Calculated properties

Q: What does r2SCAN+rVV10 with HSE06 band edges give for a Ga_Al center in GaAlSb2 (I-42d, no. 122) (in the growth limit that most favours this defect)?
A: The E_form (EF at midgap) is -0.02 eV.

Task: estimate the r2SCAN result for Sc5P4S (I4/m, no. 87).
Answer: magnetic moment 0.00 μB per atom

Task: estimate the r2SCAN+rVV10 result for Bi2NiSiS6 (Pnma, no. 62).
Answer: volume per atom 24.2 Å³/atom

Q: What does r2SCAN give for LaIn2Br5 (Pnma)?
A: The magnetic moment is 0.00 μB per atom.

Q: What does r2SCAN give for K3LiAuO4 (C2/c, no. 15)?
A: The volume per atom is 16.3 Å³/atom.

Task: estimate the r2SCAN result for NaGaUO5 (C2/c, no. 15).
Answer: distance to the convex hull 63 meV per atom, cohesive energy Ec 5.62 eV atom⁻¹, mass per unit volume 5.85 g/cm³ and spin-orbit-corrected formation energy per atom -2.704 eV atom⁻¹

Q: What does r2SCAN give for SrGeTeO6 (P312, no. 149) (evaluated at temperature T = 600 K)?
A: The single-grain lattice thermal conductivity κl (a axis, 100 nm grain) is 4.8 W/m·K, the lattice thermal conductivity κL of an individual 100 nm crystallite along the b axis is 4.8 W/m·K and the lattice contribution to the thermal conductivity along c within one grain of size 100 nm is 2.1 W/m·K.

Task: estimate the r2SCAN result for Sc4Pd3Au (R-3m, no. 166).
Answer: bulk modulus 119 GPa